Compound, Symmetry, System, Theory, Result, measured
film of MnS(100) (Fm3̄m) on Ca₄P₂O(001) (I4/mmm), -, -, r²SCAN+rVV10 with HSE06 band edges, valence band offset ΔEv (positive if lower in Ca₄P₂O) -0.43 eV; conduction band offset ΔEc (positive if lower in Ca₄P₂O) 0.35 eV, -
La₂ZnIn, No. 25, -, DFT (r2SCAN), magnetic moment per atom 0.00 μ_B/atom, -
NbW₄Mo, No. 12, under an applied pressure of 4 GPa, DFT (PBEsol), lowest q = 0 optical phonon frequency ν_opt (minus sign if imaginary) 152.5 cm⁻¹, -
Zn₀.₂₅Cd₀.₂₅Mg₀.₅Te/CdTe heterojunction on CdTe(001), -, -, HSE06 + SOC, conduction band offset ΔEc (positive if lower in Zn₀.₂₅Cd₀.₂₅Mg₀.₅Te) -0.548 eV; valence band offset ΔEv (positive if lower in CdTe) -0.256 eV; calculated bandgap of Zn₀.₂₅Cd₀.₂₅Mg₀.₅Te 2.071 eV; calculated bandgap of CdTe 1.266 eV, -
SrCaZnN₂, No. 107, -, r²SCAN shifted to the HSE06 gap, refractive index perpendicular to the c axis at 589 nm 2.34; refractive index n in the crystallographic c direction at λ = 589 nm 3.17, -
ScPbIO₆, No. 149, -, RPA@r²SCAN, formation energy from the elements -1.57 eV atom⁻¹, -
wurtzite ZnS, P63mc, "+2% biaxial strain in the (10-10) plane, other dimensions held", PBEsol+D3(BJ), calculated band gap 1.83 eV, "unstrained ZnS (2H, P63mc): band gap 3.91 eV (2 K, gap at Gamma)"
C₁₂H₁₆O₄, No. 2, -, r²SCAN+rVV10 shifted to the HSE06 gap, long-wavelength refractive index 1.67; high-frequency dielectric constant 2.78; index of refraction at 589 nm 1.70; optical birefringence (λ → ∞) 0.280; birefringence at 589 nm 0.316; Abbe number 33, -
Pb2MgS3, I4/mmm, -, MACE-MPA-0 (machine-learned potential), lowest q = 0 optical phonon frequency ν_opt (minus sign if imaginary) -120.9 cm⁻¹, -
LaHg2Bi, Fm-3m, -, DFT (PBEsol), crystal density 11.59 g cm⁻³; decomposition energy (negative if stable) 66 meV/atom; total DOS at the Fermi energy 0.42 per eV per atom, -
Tm₂Mo₂O₇, No. 1, -, r²SCAN+U, formation energy from the elements -2.94 eV atom⁻¹, -
AgLaSn, No. 129, -, HISS+SOC, electronic DOS in a window of about ±0.2 eV centered on the Fermi energy 0.224 states/eV per atom, -
Ta₅CoSi₂, No. 115, using the V₅CoSi₂ cell parameters, PET-OMat-S (machine-learned potential), elastic stiffness c44 134.4 GPa; Poisson's ratio (Hill) 0.335; longitudinal acoustic velocity (polycrystalline average) 6.766 km/s; polycrystalline shear wave velocity 3.373 km/s; ΘD (elastic) 484.6 K, -
Ba8Sn2Ge, C2/m, -, DFT (r2SCAN), formation energy from the elements -0.53 eV atom⁻¹, -
ScMnSi(0 0 1), No. 129, thickness t = 13.3 Å, hybrid DFT (HSE06), magnetic moment per atom 0.77 μ_B/atom, -
BaPu2Se4, Cmcm, -, r²SCAN+rVV10, effective hole mass parallel to b 11 mₑ; hole effective mass along the a axis 15 mₑ, -
Cs₃NdNb₂O₈, No. 164, -, r²SCAN shifted to the HSE06 gap, long-wavelength refractive index 1.80; high-frequency dielectric constant 3.24; index of refraction at 589 nm 1.83; optical birefringence (λ → ∞) 0.034; birefringence at 589 nm 0.036; Abbe number 40, -
1T-TiS2, P-3m1, -, hybrid DFT (HSE06), calculated band gap 0.62 eV, "band gap 0.2 eV (approximate, degenerate semiconductor)"
Ag6NiF8, R-3, -, r²SCAN+U, "occupation n_4d per Ag atom 9.9; silver 4d band centre (filled states only, valence band top at zero) -1.20 eV; occupation n_3d per Ni atom 8.2; nickel 3d band centre (filled states only, valence band top at zero) -2.33 eV; occupation n_2p per F atom 5.7; fluorine 2p band centre (filled states only, valence band top at zero) -3.60 eV", -
CaCu₂O₃, No. 65, -, r²SCAN+U, Cu quadrupolar coupling magnitude 23.3 MHz; Cu NQR frequency ν_NQR (highest line) 12.0 MHz, -
Ca₃GaP₃, No. 64, -, DFT (r2SCAN), electron m* (∥ c) 0.46 mₑ; electron m* (∥ b) 0.46 mₑ; electron effective mass along the a axis 0.79 mₑ, -
SrS, Pm-3m, at 4.5 GPa, SOGGA11-X, calculated lowest direct bandgap 4.593 eV, "SrS (NaCl type, Fm-3m) at ambient pressure: smallest direct gap 4.83 eV (single crystal, 2 K, direct gap at X point)"
Nb₃Rh₃Pd₂, No. 71, -, DFT (r2SCAN), D(EF) 0.69 per eV per atom, -
La₃Co₇Pd₂, No. 166, -, optB88-vdW, magnetic moment per atom 0.63 μ_B/atom, -